{"formula": "tetragonal Ti2Ac2As2O3", "sg": "I4/mmm", "xc": "PBEsol, quasi-harmonic to first order, at constant pressure", "heat capacity at constant pressure at 300 K by PBEsol [J/(mol K)]": 202.5}
{"formula": "tetragonal OsSrSi3", "sg": "I4mm", "xc": "PBEsol, quasi-harmonic to first order, at constant pressure, with the electrons' part, if any", "heat capacity at constant pressure at 300 K by PBEsol [J/(mol K)]": 116.5}
{"formula": "orthorhombic SiP2", "sg": "Pnma", "xc": "r2SCAN+rVV10, harmonic", "ratio of the lowest phonon gap's upper edge to its lower (1 if there is no gap) by r2SCAN": 1.13, "zero-point energy by r2SCAN [meV per atom]": 56.2, "vibrational entropy at 298 K by r2SCAN [J/(mol K)]": 60.0, "harmonic heat capacity at 298 K by r2SCAN [J/(mol K)]": 62.1}
{"formula": "B1 ScS", "xc": "PET-OMAD-S (machine-learned potential)", "mean linear thermal expansion coefficient at 300 K [10⁻⁶/K]": 10.53, "mean Grüneisen parameter at 300 K": 1.533, "heat capacity at constant pressure at 300 K [J/(mol K)]": 45.00, "entropy at 298.15 K [J/(mol K)]": 49.50}